According to DFT (r2SCAN), Y3Mn2Ni7 (space group R-3m) has a maximum local spin magnetic moment μ_spin within a sphere of 3.49 Bohr magnetons.

At the DFT (r2SCAN) level, Sr3Au5 (space group Cmcm) shows a shear modulus of 18.4 GPa, a Young's modulus (Y) of 47.8 GPa, a Poisson coefficient of 0.30, a volumetric mass density of 9.84 g/cm³, a bulk modulus −V(∂P/∂V) of 39.4 GPa and a universal anisotropy index A^U of 0.32.

According to DFT (PBEsol), Rb2AlF6 (space group P-3m1) (at 15 GPa) has an average volume per atom of 11.9 Å³ per atom.

According to r²SCAN+rVV10, K2Mg3Cl8 (space group C2/m) (temp. 300 K) has a median heat-carrier MFP of 16 nm, a median group velocity of heat-carrying phonons of 2.3 km s⁻¹ and a median lifetime of heat-carrying phonons of 5.9 ps.